## C₁₃H₁₅IO₄ (space group P1, no. 1)
r2SCAN+rVV10 shifted to the HSE06 gap results
refractive index at 589 nm (at 46° from b): 1.69
refractive index at 589 nm (at 3° from a): 1.75
refractive index at 589 nm (at 44° from c): 1.83

## LiLaSbH (space group P4/nmm, no. 129)
r2SCAN shifted to the HSE06 gap results
refractive index at 589 nm (across c): 4.52
refractive index at 589 nm (along c): 3.86

## GdCrPoO₆ (space group P3̄1c, no. 163)
r2SCAN shifted to the HSE06 gap results
refractive index at 589 nm (across c): 3.70
refractive index at 589 nm (along c): 2.23

## C₂₃H₁₄N₂ (space group P2₁, no. 4)
r2SCAN+rVV10 shifted to the HSE06 gap results
refractive index at 589 nm (along b): 1.76
refractive index at 589 nm (at 5° from a): 2.18
refractive index at 589 nm (nearly perpendicular to the ab plane): 2.98

## Ge₂TeSe (space group R3m, no. 160)
r2SCAN+rVV10 shifted to the HSE06 gap results
refractive index at 589 nm (across c): 4.88
refractive index at 589 nm (along c): 4.00

## GaSnBrCl2 (space group P21/m)
r2SCAN+rVV10 shifted to the HSE06 gap results
refractive index at 589 nm (at 47° from a): 2.13
refractive index at 589 nm (along b): 2.20
refractive index at 589 nm (at 31° from c): 2.23

## Ca2CoTiO6 (space group P21/c)
r2SCAN+U shifted to the HSE06 gap results
refractive index at 589 nm (at 6° from a): 2.94
refractive index at 589 nm (nearly perpendicular to the ab plane): 2.97
refractive index at 589 nm (along b): 3.00

## C₄H₆AgN₃O₅ (space group Pnma, no. 62)
r2SCAN+rVV10 shifted to the HSE06 gap results
refractive index at 589 nm (along a): 1.75
refractive index at 589 nm (along b): 1.60
refractive index at 589 nm (along c): 1.77

## Ag₂Ta₄O₁₁ (space group R3̄c, no. 167)
r2SCAN shifted to the HSE06 gap results
refractive index at 589 nm (across c): 2.24
refractive index at 589 nm (along c): 2.34

## Cs₂VAs₂ (space group Ibam, no. 72)
r2SCAN+rVV10 shifted to the HSE06 gap results
refractive index at 589 nm (along a): 2.66
refractive index at 589 nm (along b): 2.57
refractive index at 589 nm (along c): 3.53

## Rb₂KUSe₄ (space group P2/m, no. 10)
r2SCAN+rVV10 shifted to the HSE06 gap results
refractive index at 589 nm (at 51° from c): 2.23
refractive index at 589 nm (at 33° from a): 2.49
refractive index at 589 nm (along b): 2.65

## Ba2Co3N2 (space group Cmce)
r2SCAN shifted to the HSE06 gap results
refractive index at 589 nm (along a): 2.44
refractive index at 589 nm (along b): 3.02
refractive index at 589 nm (along c): 2.46

## Na₃LiTh₂Te₆ (space group C2/m, no. 12)
r2SCAN+rVV10 shifted to the HSE06 gap results
refractive index at 589 nm (perpendicular to the ab plane): 2.82
refractive index at 589 nm (along b): 3.06
refractive index at 589 nm (along a): 3.06

## Sc₂Se₃ (scandium(III) selenide) (space group C2/m, no. 12)
r2SCAN shifted to the HSE06 gap results
refractive index at 589 nm (at 8° from c): 3.25
refractive index at 589 nm (along b): 3.29
refractive index at 589 nm (nearly perpendicular to the bc plane): 3.34

## K₆Po₂O (space group P3̄m1, no. 164)
r2SCAN+rVV10 shifted to the HSE06 gap results
refractive index at 589 nm (across c): 2.30
refractive index at 589 nm (along c): 2.26

## Na₂AgMnCl₅ (space group Cmc2₁, no. 36)
r2SCAN+U shifted to the HSE06 gap results
refractive index at 589 nm (along a): 1.73
refractive index at 589 nm (along b): 1.76
refractive index at 589 nm (along c): 1.74

## Sr₂IO₅ (space group C2, no. 5)
r2SCAN shifted to the HSE06 gap results
refractive index at 589 nm (along c): 0.19
refractive index at 589 nm (along b): 1.71
refractive index at 589 nm (perpendicular to the bc plane): 1.83

## Bi₂TeO₆ (space group P2₁/c, no. 14)
r2SCAN shifted to the HSE06 gap results
refractive index at 589 nm (at 17° from c): 2.05
refractive index at 589 nm (along b): 2.08
refractive index at 589 nm (at 16° from a): 2.12

## LaGaPo₂ (space group R3̄m, no. 166)
r2SCAN shifted to the HSE06 gap with spin–orbit coupling results
refractive index at 589 nm (across c): 4.88
refractive index at 589 nm (along c): 4.95

## RbGeVBr₆ (space group P312, no. 149)
r2SCAN+U+rVV10 shifted to the HSE06 gap results
refractive index at 589 nm (across c): 1.63
refractive index at 589 nm (along c): 1.98

## CsScVI6 (space group P312)
r2SCAN+U+rVV10 shifted to the HSE06 gap results
refractive index at 589 nm (across c): 2.04
refractive index at 589 nm (along c): 1.98

## Na₃PaSn₂S₆ (space group C2/m, no. 12)
r2SCAN shifted to the HSE06 gap results
refractive index at 589 nm (perpendicular to the ab plane): 2.50
refractive index at 589 nm (along b): 2.99
refractive index at 589 nm (along a): 2.99

## Na₉LaSi₄S₁₂ (space group C2, no. 5)
r2SCAN shifted to the HSE06 gap results
refractive index at 589 nm (perpendicular to the bc plane): 2.08
refractive index at 589 nm (along c): 2.18
refractive index at 589 nm (along b): 2.18

## KBaBiO₄ (space group I4mm, no. 107)
r2SCAN shifted to the HSE06 gap results
refractive index at 589 nm (across c): 2.09
refractive index at 589 nm (along c): 2.20

## Na₃AuH₄ (space group Pmn2₁, no. 31)
r2SCAN shifted to the HSE06 gap results
refractive index at 589 nm (along a): 2.10
refractive index at 589 nm (along b): 2.22
refractive index at 589 nm (along c): 2.19

## MgSnF₆ (magnesium hexafluorostannate) (space group R3̄, no. 148)
r2SCAN shifted to the HSE06 gap results
refractive index at 589 nm (across c): 1.42
refractive index at 589 nm (along c): 1.41

## SnV₄O₁₂ (space group C2, no. 5)
r2SCAN shifted to the HSE06 gap results
refractive index at 589 nm (at 28° from a): 2.04
refractive index at 589 nm (at 48° from c): 2.06
refractive index at 589 nm (along b): 2.13

## BaLaScO₄ (space group I4mm, no. 107)
r2SCAN shifted to the HSE06 gap results
refractive index at 589 nm (across c): 2.06
refractive index at 589 nm (along c): 2.11

## Mn2FeCr3O8 (space group R-3m)
r2SCAN+U shifted to the HSE06 gap results
refractive index at 589 nm (across c): 2.27
refractive index at 589 nm (along c): 2.22

## C4H10Cu2I2N2 (space group C2/c)
r2SCAN+rVV10 shifted to the HSE06 gap results
refractive index at 589 nm (along b): 1.89
refractive index at 589 nm (at 27° from c): 1.93
refractive index at 589 nm (at 41° from a): 1.98

## BaTe₂ (barium ditelluride) (space group I4/mcm, no. 140)
r2SCAN+rVV10 shifted to the HSE06 gap results
refractive index at 589 nm (across c): 3.58
refractive index at 589 nm (along c): 2.66

## ZnSb2F8 (space group C2/m)
r2SCAN+rVV10 shifted to the HSE06 gap results
refractive index at 589 nm (at 5° from c): 1.66
refractive index at 589 nm (nearly perpendicular to the bc plane): 1.74
refractive index at 589 nm (along b): 1.74